Calculated properties

When Cs$_{3}$BaCe$_{2}$S$_{6}$ in C2/m is calculated with r2SCAN+rVV10, the calculated bandgap is 0.00 eV.

When La2Au5Zn5 in Pmmm is calculated with r2SCAN meta-GGA, the average Bader charge of La is 1.60 e, the average Bader charge of Au is -0.80 e and the average Bader charge of Zn is 0.16 e.

We ran r2SCAN meta-GGA on the (1 1 0) surface plane of CaPtAl$_{4}$ in Cmcm (12.1 Å thick) and found that its calculated bandgap is 0.00 eV.

We ran r2SCAN meta-GGA on WNiB2 in Pnma and found that its net magnetization is 0.00 Bohr magnetons per atom.